{"formula": "high-pressure clinoenstatite (MgSiO3)", "sg": "C2/c", "case": "at 300 K", "xc": "r²SCAN", "median speed (heat carriers along the worst direction) [km/s]": 2.9, "median lifetime (heat carriers along the worst direction) [ps]": 4.9}
{"formula": "Lu5Co4Si14", "sg": "P21/c", "xc": "r²SCAN", "nearest neighbours (Co–Si) [Å]": 2.25, "nearest neighbours (Si–Si) [Å]": 2.38, "nearest neighbours (Lu–Si) [Å]": 2.84}
{"formula": "monoclinic C17H11IN6", "sg": "Cc", "xc": "r2SCAN+rVV10", "energy above hull [meV/atom]": 308, "cohesive energy [eV/atom]": 5.23, "density [g/cm³]": 1.66, "formation energy with spin-orbit coupling [eV/atom]": 0.116}
{"formula": "PtGaTaO6", "sg": "P42nm", "case": "(110) surface, ending in 3 O over Pt2Ga2Ta2O6", "xc": "r²SCAN", "tensile surface stress averaged over directions [N/m]": 1.5}
{"formula": "tetragonal Hf4Fe4Si7", "sg": "I4/mmm", "xc": "r²SCAN", "electrons per atom (filled shells, Hf 5d)": 3.3, "band centre from the Fermi level (filled shells, Hf 5d) [eV]": -2.88, "electrons per atom (filled shells, Fe 3d)": 7.0, "band centre from the Fermi level (filled shells, Fe 3d) [eV]": -2.52, "electrons per atom (filled shells, Si 3p)": 2.9, "band centre from the Fermi level (filled shells, Si 3p) [eV]": -4.17}
{"formula": "trigonal PtSeS", "sg": "P3m1", "xc": "r2SCAN and r2SCAN+rVV10", "highest polar longitudinal frequency [cm-1]": 317}
{"formula": "InAlP2 (001) covered by Nb3Ga2", "xc": "r²SCAN", "interface energy [J/m²]": 0.83}
{"formula": "cubic K6NbAs3O", "sg": "P213", "xc": "r2SCAN+rVV10", "elastic constant (C11) [GPa]": 36.4, "elastic constant (C12) [GPa]": 15.5, "elastic constant (C44) [GPa]": 13.6}
{"formula": "tetragonal ScMgTi2N", "sg": "P4/mmm", "xc": "r²SCAN", "absorption of a small sphere in water (400 to 700 nm) [μm²/μm³]": 17, "absorption of a small sphere in water (700 to 1350 nm) [μm²/μm³]": 5.9}
{"formula": "HgBeSe2", "sg": "Pna21", "xc": "r²SCAN", "Frohlich coupling (hole)": 1.3, "Frohlich coupling (electron)": 0.63}
{"formula": "orthorhombic LaNiSi2", "sg": "Cmcm", "case": "(110) surface, La termination above Si", "xc": "r²SCAN", "surface energy [J/m²]": 1.4}
{"formula": "Se (10-10)/Si (110) junction, lattice match 3", "xc": "r2SCAN+rVV10", "work of separation [J/m²]": 1.78, "shortest distance across [Å]": 2.29, "interface dipole [eV]": -0.436}
{"formula": "tetragonal Ti4NbC4", "sg": "I4/m", "xc": "r²SCAN", "shear modulus [GPa]": 159, "Young's modulus [GPa]": 385, "Poisson ratio": 0.21, "density [g/cm³]": 5.34, "hydrostatic bulk modulus [GPa]": 222, "universal anisotropy index": 0.08}
{"formula": "BaSrZn2O2Se2", "sg": "P3m1", "case": "interstitial H, in the growth that favours it most", "xc": "r2SCAN with HSE06 band edges", "formation energy with Fermi level in mid gap [eV]": 0.76}
{"formula": "monoclinic CaYNiF7", "sg": "P21/m", "xc": "r2SCAN+U", "formation energy [eV per atom]": -3.7}
{"formula": "LuScSi", "sg": "I4/mmm", "xc": "PBEsol+SOC", "density of states within about 0.2 eV of the Fermi level [states/eV per atom]": 1.212}
{"formula": "film of hexagonal Co (10-11) on CdSnAs2 (110)", "xc": "r2SCAN+rVV10 with HSE06 band edges", "remark": "this method failed a lab check: a barrier's change between two metals on one substrate", "electron barrier [eV]": -0.387, "hole barrier [eV]": 0.578}
{"formula": "NiAl (110)/AgGaTe2 (110) junction", "xc": "r2SCAN+rVV10", "remark": "this method failed a lab check: work of separation", "work of separation [J/m²]": 1.24}
{"formula": "A15 triniobium germanide", "sg": "Pm-3n", "case": "uniaxial [001] strain of +3%", "xc": "WC", "density of states within about 0.2 eV of the Fermi level [states/eV per atom]": 1.211, "uniaxial stress, positive in tension [GPa]": 5.719}
{"formula": "film of Ru (0001) on SbI3 (0001)", "xc": "r2SCAN+rVV10 with HSE06 band edges", "remark": "this method failed a lab check: a barrier's change between two metals on one substrate", "electron barrier [eV]": 0.481, "hole barrier [eV]": 1.71}
{"formula": "tetragonal Zr2TiAgN", "sg": "P4/mmm", "xc": "r²SCAN", "interband ε2 (3 eV)": 11, "interband ε2 (5 eV)": 6.5}
{"formula": "Fd-3m Si(110) on F-43m GaN(110)", "xc": "r2SCAN+rVV10 with HSE06 band edges", "valence offset (film less substrate) [eV]": 1.83, "conduction offset (film less substrate) [eV]": -0.06, "observed": "the interface of GaN with Si: valence band offset = 1.8 eV (in size), conduction band offset = 0.5 eV (in size)"}
{"formula": "tetragonal BaFe4Sb2O12", "sg": "I4/m", "xc": "r2SCAN+U", "mean electron effective mass [electron masses]": 8.70}
{"formula": "tetragonal ordered Zr0.5Ti1.5Cu", "sg": "P4mm", "case": "(101) surface, 2 Ti termination above ZrTi", "xc": "r²SCAN", "work function [eV]": 3.7}
{"formula": "Ba2OTe (001)/Ag2BaSnSe4 (001) junction", "xc": "r2SCAN+rVV10", "work of separation [J/m²]": 0.38, "shortest distance across [Å]": 2.83, "interface dipole [eV]": -1.08}
{"formula": "AgGaS2", "sg": "Pna21", "case": "(010) surface, 11.9 Å film", "xc": "PBEsol", "surface ionization energy [eV]": 5.9}
{"formula": "chalcopyrite ZnSiSb2", "xc": "r2SCAN+rVV10", "density [g/cm³]": 5.16, "energy above competing phases [meV/atom]": 40, "cohesive energy [eV/atom]": 3.02}
{"formula": "monoclinic Ca2W3O8", "sg": "Cm", "case": "(22-3) surface, W2O4 (out of Ca2W3O8) termination above Ca2W3O8, from the bulk band edges", "xc": "r2SCAN+U", "surface electron affinity [eV]": 3.4}
{"formula": "Ti1.5Zr1.5Si", "sg": "P42/n", "case": "random alloy", "xc": "r²SCAN", "mixing energy [meV/atom]": 47.6, "interaction parameter [eV per shared site]": 0.254, "density [g/cm³]": 5.28, "volume above Vegard's law [%]": 0.9}
{"formula": "cubic HfNiIrSn", "sg": "F-43m", "xc": "r²SCAN", "electrons per atom (filled shells, Sn 5s)": 1.3, "band centre from the Fermi level (filled shells, Sn 5s) [eV]": -9.15, "electrons per atom (filled shells, Sn 5p)": 3.0, "band centre from the Fermi level (filled shells, Sn 5p) [eV]": -4.53}
{"formula": "orthorhombic Ti3Bi", "sg": "Cmcm", "xc": "r²SCAN", "field gradient Vzz (Bi) [×10²¹ V/m²]": 7.02, "field gradient's asymmetry (Bi)": 0.23, "quadrupole coupling size (Bi) [MHz]": 71.6, "highest NQR line (Bi) [MHz]": 11.9}
{"formula": "trigonal La2GdO4", "sg": "P-3m1", "xc": "r²SCAN", "formation energy [eV per atom]": -3.5}